Compound & Space group & Theory & Result \\
\hline
ZrSe2 & #225 & MACE-MPA-0 (machine-learned potential) & volume of the conventional unit cell 285.9 Å³; number of formula units Z 4; volume per atom 23.83 Å³ \\
RuPdZnGa & Pmmm & r2SCAN & volume of the conventional unit cell (Z = 1) 54.75 Å³ \\
Sc3RuGa2Zn3 & P-62m & r²SCAN+SOC & volume of the conventional unit cell 155.5 Å³; number of atoms in the cell 9 \\
InAlN2 & #26 & PBE & volume of the conventional unit cell (8 atoms) 104.8 Å³; volume per atom 13.10 Å³ \\
MgZrP & #129 & r2SCAN & volume of the conventional unit cell 114.6 Å³; number of atoms in the cell 6 \\
Mg2PtO4 & #74 & B3LYP & volume of the conventional unit cell 315.3 Å³; number of formula units Z 4 \\
HfZrTiPtS8 & #10 & r²SCAN+rVV10 & volume of the conventional unit cell 251.0 Å³; number of atoms in the cell 12 \\
monoclinic GaTe & C2/m & PBE+D3 & volume of the conventional unit cell (24 atoms) 711.1 Å³ \\
SrAl2TiO6 & I-42m & PBEsol & volume of the conventional unit cell (Z = 2) 198.2 Å³ \\
InTaO2 & #166 & PBEsol & volume of the conventional unit cell (hexagonal axes) 181.3 Å³; number of atoms in the cell 12; volume per atom 15.11 Å³ \\
CoPt2Ni & #8 & EAM (force field) & volume of the conventional unit cell 101.9 Å³; number of formula units Z 2 \\
Cu4S3 & #141 & PBEsol & volume of the conventional unit cell 521.9 Å³; number of atoms in the cell 28 \\
Zr7GeO16 & P1 & r2SCAN & volume of the conventional unit cell 278.2 Å³; number of atoms in the cell 24 \\
Ba2RhGa2 & #12 & r2SCAN & volume of the conventional unit cell (Z = 4) 576.0 Å³ \\
RbLi2OCl & #123 & r2SCAN & volume of the conventional unit cell (Z = 1) 99.52 Å³ \\
Al2TaNbO8 & #8 & PBEsol & volume of the conventional unit cell (24 atoms) 285.3 Å³ \\